compound & space group & functional & atomic volume [Å³/atom] \\
\hline
SrCdIn & No. 44 & SevenNet-0 (machine-learned potential) & 30 \\